Calculated properties

Formula & Symmetry & Case & Method & Remark & Result & experiment \\
\hline
A-type lanthanum sesquioxide & - & +2.4% [0001]/[1$\bar{1}$00] shear strain & HSE06+BSE & doubtful & E$_{b}$ (lowest direct exciton) 0.476 eV; index of refraction n at a wavelength of 589 nm accounting for electron-hole attraction 2.201 & unstrained La2O3 (P-3m1): refractive index = 2.03 (at 589 nm, only one index listed) \\
SrNbSbO$_{6}$ & P312 & - & r2SCAN meta-GGA & - & electron band mass 0.71 m_0 & - \\